DFT results

Calculations on a lithium substitutional in cubic diamond (C) with hybrid DFT (HSE06) yield a Franck-Condon shift d_FC for capture of an electron by a center of charge 0 of 0.34 eV, a mean phonon energy of the q → q − 1 electron-capture transition with q = 0 of 75 meV, a Huang–Rhys factor S (lower bound, electron capture, q = 0) of 4.6, a classical barrier for nonradiative electron capture in the 0 charge state of 4.91 eV and an emission maximum assuming radiative electron capture by a center of charge 0 of 2.60 eV.
Calculations on an indium vacancy in CuMg2InS4 (I-42m, no. 121) with r²SCAN with HSE06 band edges (remark: further charges may be stable) yield a Franck-Condon shift d_FC for capture of an electron by a center of charge +1 of 1.92 eV.